Simulation summary

Fe4Ni5Pt2 (space group C2/m) | r2SCAN meta-GGA | nearest neighbours (Fe–Ni): 2.36 Å | nearest neighbours (Fe–Pt): 2.53 Å
FeRh4Zn2Sn (space group P4/mmm) | r2SCAN meta-GGA | nearest neighbours (Fe–Rh): 2.61 Å | nearest neighbours (Rh–Zn): 2.61 Å | nearest neighbours (Rh–Sn): 2.66 Å
MgSnGeO5 (space group C2/c) | r2SCAN meta-GGA | nearest neighbours (Ge–O): 1.75 Å | nearest neighbours (Mg–O): 2.02 Å | nearest neighbours (Sn–O): 2.02 Å
cubic Zr2FeRu (space group Fm-3m, No. 225) | r2SCAN meta-GGA | nearest neighbours (Zr–Fe): 2.80 Å | nearest neighbours (Zr–Ru): 2.80 Å